Within r2SCAN+U, hexagonal cobaltous oxide is found to have a volume of the conventional unit cell (4 atoms) of 47.72 Å³.
Within LDA, Li3Ag3I5Br in P3m1 is found to have a conventional cell volume of 298.5 Å³, a number of formula units Z of 1 and a volume per atom of 24.87 Å³.
Within r2SCAN, LiSmS2 in R-3m is found to have a volume of the unit cell (hexagonal axes) of 257.6 Å³ and a number of atoms in the cell of 12.
Within r2SCAN, HfWN2 in P-6m2 is found to have a unit cell volume (Z = 1) of 43.81 Å³.
Within r2SCAN, Na2CN2 (sodium carbodiimide) in C2/m is found to have a volume of the unit cell (Z = 2) of 127.8 Å³.
Cu2P3O9 in Cmcm was studied in r2SCAN, where its volume of the conventional unit cell (56 atoms) equals 691.6 Å³ and its volume per atom equals 12.35 Å³.
Within LDA, B2 NiGa is found to have a cell volume V of 23.12 Å³ and a number of atoms in the cell of 2.
Within HSE06+D3, C6H6IN in P21/m is found to have a cell volume V of 344.1 Å³ and a number of formula units Z of 2.
Within PW91, ScGaAs2 in R-3m is found to have a volume of the unit cell (hexagonal axes) of 248.6 Å³, a number of atoms in the cell of 12 and a volume per atom of 20.72 Å³.
L12 VPt3 was studied in PBEsol, where its conventional cell volume (Z = 1) equals 57.94 Å³.
Cd2Zn3Se3Te2 in R3m was studied in r2SCAN, where its unit-cell volume (hexagonal axes) equals 824.4 Å³, its number of formula units Z equals 3 and its volume per atom equals 27.48 Å³.
Sr4Mn6WO16 in I-4m2 was studied in PBE+U, where its conventional cell volume equals 925.0 Å³, its number of atoms in the cell equals 54 and its volume per atom equals 17.13 Å³.